DFT results

Wadsley–Roth Nb9VO25 / HSE06 / electronic permittivity 4.86 / refractive index 2.20 / birefringence 0.039 / reflectance below the gap 0.141 / electronic polarisability 63.9 Å³ per formula unit
vanadium oxydifluoride (#1) / r2SCAN+U and HSE06 / electronic permittivity 3.35 / ionic permittivity 5.98 / refractive index 1.83 / birefringence 0.230 / reflectance below the gap 0.086 / electronic polarisability 5.23 Å³ per formula unit
Ca2HfTiO6 (P21/c) / r2SCAN / electronic permittivity 4.76 / ionic permittivity 45.0 / refractive index 2.18 / birefringence 0.017 / reflectance below the gap 0.138 / electronic polarisability 15.8 Å³ per formula unit
Pr3Mn2Sb3O14 (#166) / HSE06 / electronic permittivity 3.96 / refractive index 1.99 / birefringence 0.004 / reflectance below the gap 0.110 / electronic polarisability 34.5 Å³ per formula unit
TiVO4 (#14) / r2SCAN+U and HSE06 (remark: has imaginary modes) / electronic permittivity 6.87 / refractive index 2.62 / birefringence 0.052 / reflectance below the gap 0.201 / electronic polarisability 9.60 Å³ per formula unit / highest polar longitudinal frequency 863 cm-1
Na2Pd3O4 (#71) / r2SCAN / electronic permittivity 7.84 / ionic permittivity 3.34 / refractive index 2.80 / birefringence 1.044 / reflectance below the gap 0.224 / electronic polarisability 18.2 Å³ per formula unit
Ba2InGaO5 (Imma) / r2SCAN / electronic permittivity 3.96 / ionic permittivity 12.6 / refractive index 1.99 / birefringence 0.018 / reflectance below the gap 0.110 / electronic polarisability 16.8 Å³ per formula unit
Ga2CrS4 (#2) / HSE06 / electronic permittivity 6.22 / refractive index 2.49 / birefringence 0.378 / reflectance below the gap 0.183 / electronic polarisability 21.3 Å³ per formula unit
Mg6Sb2PN (#225) / r2SCAN (remark: has imaginary modes) / electronic permittivity 12.2 / refractive index 3.50 / birefringence 0.000 / reflectance below the gap 0.308 / electronic polarisability 36.4 Å³ per formula unit / highest polar longitudinal frequency 554 cm-1
barium cyanamide (#167) / r2SCAN (remark: has imaginary modes) / electronic permittivity 3.15 / refractive index 1.78 / birefringence 0.265 / reflectance below the gap 0.078 / electronic polarisability 7.99 Å³ per formula unit / highest polar longitudinal frequency 2090 cm-1
RbAu(SO4)2 (P-1) / HSE06 / electronic permittivity 2.93 / refractive index 1.71 / birefringence 0.344 / reflectance below the gap 0.069 / electronic polarisability 16.6 Å³ per formula unit
rock-salt cadmium sulphide / r2SCAN / electronic permittivity 7.77 / ionic permittivity 21.2 / refractive index 2.79 / birefringence 0.000 / reflectance below the gap 0.223 / electronic polarisability 6.71 Å³ per formula unit; vs observed: CdS (P63mc): electronic permittivity = 5.2, size of the birefringence = 0.023 (cadmium yellow pigment); CdS (phase not stated): refractive index = 2.5 (average over directions)
MnAl2SeS3 (#1) / HSE06 / electronic permittivity 4.69 / refractive index 2.17 / birefringence 0.019 / reflectance below the gap 0.136 / electronic polarisability 20.8 Å³ per formula unit
Na2PtSe2 (#36) / r2SCAN / electronic permittivity 6.58 / ionic permittivity 5.37 / refractive index 2.57 / birefringence 0.903 / reflectance below the gap 0.193 / electronic polarisability 17.5 Å³ per formula unit
Sr2SmSbO6 (P21/c) / HSE06 / electronic permittivity 3.61 / refractive index 1.90 / birefringence 0.009 / reflectance below the gap 0.096 / electronic polarisability 16.1 Å³ per formula unit
Pb2As3O6Br (#11) / r2SCAN / electronic permittivity 4.16 / ionic permittivity 21.4 / refractive index 2.04 / birefringence 0.110 / reflectance below the gap 0.117 / electronic polarisability 28.2 Å³ per formula unit
lithium hexafluororhodate(IV) (#136) / PBEsol+U (remark: has imaginary modes) / electronic permittivity 2.86 / refractive index 1.69 / birefringence 0.035 / reflectance below the gap 0.066 / electronic polarisability 8.91 Å³ per formula unit / highest polar longitudinal frequency 649 cm-1
monoclinic yttrium oxyhydroxide / r2SCAN / electronic permittivity 3.48 / refractive index 1.87 / birefringence 0.069 / reflectance below the gap 0.091 / electronic polarisability 4.77 Å³ per formula unit / highest polar longitudinal frequency 3813 cm-1; vs observed: size of the birefringence = 0.01 (at 589 nm)
CdAl4P4Se (#160) / r2SCAN / electronic permittivity 7.21 / ionic permittivity 2.51 / refractive index 2.69 / birefringence 0.068 / reflectance below the gap 0.209 / electronic polarisability 35.1 Å³ per formula unit
Li5BiO5 (C2/m) / r2SCAN / electronic permittivity 3.56 / ionic permittivity 13.9 / refractive index 1.89 / birefringence 0.091 / reflectance below the gap 0.094 / electronic polarisability 12.7 Å³ per formula unit
MgGa2SnAs4 (#121) / r2SCAN and r2SCAN+rVV10 / electronic permittivity 11.0 / ionic permittivity 2.28 / refractive index 3.32 / birefringence 0.046 / reflectance below the gap 0.288 / electronic polarisability 36.5 Å³ per formula unit
Mg6MnO8 (Fm-3m) / PBEsol+U / electronic permittivity 3.66 / ionic permittivity 5.59 / refractive index 1.91 / birefringence 0.000 / reflectance below the gap 0.098 / electronic polarisability 16.5 Å³ per formula unit
YAlS3 (#62) / r2SCAN / electronic permittivity 6.82 / ionic permittivity 12.7 / refractive index 2.61 / birefringence 0.056 / reflectance below the gap 0.199 / electronic polarisability 15.1 Å³ per formula unit
CsH3P2O6 (#2) / HSE06 / electronic permittivity 2.35 / refractive index 1.53 / birefringence 0.027 / reflectance below the gap 0.044 / electronic polarisability 12.7 Å³ per formula unit
In4Se3 (Pnnm) / r2SCAN and r2SCAN+rVV10 / electronic permittivity 13.0 / ionic permittivity 14.3 / refractive index 3.60 / birefringence 0.626 / reflectance below the gap 0.320 / electronic polarisability 37.0 Å³ per formula unit
AlSiSe (#166) / HSE06 / electronic permittivity 6.90 / refractive index 2.63 / birefringence 0.363 / reflectance below the gap 0.201 / electronic polarisability 11.1 Å³ per formula unit
UO2(O2)·4H2O (#15) / HSE06 / electronic permittivity 2.63 / refractive index 1.62 / birefringence 0.158 / reflectance below the gap 0.056 / electronic polarisability 13.4 Å³ per formula unit; vs observed: refractive index = 1.712 (at 589 nm, greatest principal value)
alpha-cesium chloride / r2SCAN / electronic permittivity 2.70; vs observed: electronic permittivity = 2.6 (square of refractive index)
Li2SiSe3 (#36) / r2SCAN / electronic permittivity 4.73
Ba2H3I (#164) / r2SCAN / electronic permittivity 4.16 / ionic permittivity 6.58 / refractive index 2.04 / birefringence 0.047 / reflectance below the gap 0.117 / electronic polarisability 17.5 Å³ per formula unit
cotunnite-type europium(II) chloride / r2SCAN+rVV10 and HSE06 / electronic permittivity 3.44 / ionic permittivity 6.85 / refractive index 1.85 / birefringence 0.010 / reflectance below the gap 0.090 / electronic polarisability 7.87 Å³ per formula unit
Sr6Y2Al4O15 (#5) / r2SCAN / electronic permittivity 3.27 / ionic permittivity 13.4 / refractive index 1.81 / birefringence 0.019 / reflectance below the gap 0.083 / electronic polarisability 39.9 Å³ per formula unit